## amorphous Ge5Te89Se6
r²SCAN+rVV10 results
remark: a learned potential made the glass
harmonic heat capacity (100 K): 0.172 J/(g K)
harmonic heat capacity (150 K): 0.188 J/(g K)
harmonic heat capacity (200 K): 0.195 J/(g K)
harmonic heat capacity (250 K): 0.198 J/(g K)
harmonic heat capacity (300 K): 0.200 J/(g K)
harmonic heat capacity (400 K): 0.202 J/(g K)

## Ba2La2O5 in #62
r²SCAN results
hole mass (along c): 0.82 m_e
hole mass (along a): 0.84 m_e

## Tl3PaV2Te6 in C2/m
r²SCAN+rVV10 shifted to the HSE06 gap results
theoretical onset above band gap: 0.64 eV
onset of direct absorption at 10 per μm: 1.78 eV
direct absorption at 589 nm: 23 per μm
efficiency of an ideal solar cell 0.5 μm thick by direct absorption: 16.4 %

## Cd2OS in Cmc21
r²SCAN+SOC results
remark: The undoped crystal's own electrons and holes change the coefficient by 10 μV/K or more up to 10¹⁸ per cm³ at 600 K and up to 10¹⁹ at 900 K, and the second set's often at heavier doping and lower temperature too. Those values, of which some even have their sign reversed, hang on the gap, and on giving electrons and holes the same relaxation time. r2SCAN usually makes a gap too narrow. HSE06 gives these bands a gap of 1.06 eV
undoped Seebeck coefficient (a, 300 K): -172 μV/K
undoped Seebeck coefficient (a, 600 K): -4 μV/K
undoped Seebeck coefficient (a, 900 K): 47 μV/K
undoped Seebeck coefficient (b, 300 K): -728 μV/K
undoped Seebeck coefficient (b, 600 K): -367 μV/K
undoped Seebeck coefficient (b, 900 K): -261 μV/K

## Al2OSc6(331) surface in #225
r²SCAN results
work function: 3.3 eV

## MnScSi in #189
r²SCAN results
mean phonon frequency (Sc): 207 cm-1
mean phonon frequency (Mn): 185 cm-1
mean phonon frequency (Si): 287 cm-1

## P4Sr3Zn2 in #12
SOGGA results
volume: 22 Å³/atom

## Im-3m Fe(111) on R-3m TlErS2(0001)
r²SCAN+rVV10 with HSE06 band edges results
remark: this method failed a lab check: a barrier's change between two metals on one substrate; 4f levels left out
electron barrier: 0.52 eV
hole barrier: 1.29 eV

## AlCu3 in #71
r²SCAN results
states at the Fermi level: 0.30 per eV per atom

## gadolinium vanadate in #141
r²SCAN results
highest phonon frequency: 958 cm-1
highest longitudinal phonon frequency at gamma: 949 cm-1
mean phonon frequency: 379 cm-1
Debye temperature of the mean phonon frequency: 726 K
widest phonon gap: 265 cm-1
zero point energy: 70.4 meV/atom

## La4IrIn2 in C2/m
r²SCAN results
unscreened plasma energy of free electrons: 2.46 eV
least unscreened plasma energy over polarisations: 2.16 eV
lowest plasmon: 11.12 eV
plasmonic quality −ε1/ε2 at 633 nm: 0.09
sunlight absorbed by an opaque piece: 44 %
daylight through a 10 nm film: 31 %

## AlFeLa2 in #8
r²SCAN results
electrons per atom (filled shells, La 5d): 2.3
band centre from the Fermi level (filled shells, La 5d): -1.39 eV
electrons per atom (filled shells, La 4f): 0.1
band centre from the Fermi level (filled shells, La 4f): -1.16 eV
electrons per atom (filled shells, Fe 3d): 6.9
band centre from the Fermi level (filled shells, Fe 3d): -1.69 eV